With r²SCAN+U, we obtain for Ni3Mg5O8 in R-3m, No. 166 a shear modulus of 125 GPa, a Young's modulus of 306 GPa, a Poisson ratio of 0.22, a density of 4.79 g/cm³, a hydrostatic bulk modulus of 183 GPa and a universal anisotropy index of 0.01.

Calculations on Fe2GdB2 in I4/mmm, No. 139 with r²SCAN yield an interband ε2 (0.5 eV) of 48, an interband ε2 (0.75 eV) of 31, an interband ε2 (1 eV) of 26, an interband ε2 (1.25 eV) of 25, an interband ε2 (1.5 eV) of 24 and an interband ε2 (2 eV) of 16.

Calculations on TiIr2 in C2/m with vdW-DF2 yield a density of states within about 0.4 eV of the Fermi level of 0.641 states/eV per atom.

With r²SCAN, we obtain for RbNbO8P2 in P21/c, No. 14 a quadrupole coupling size (Nb) of 48.1 MHz and a highest NQR line (Nb) of 7.99 MHz.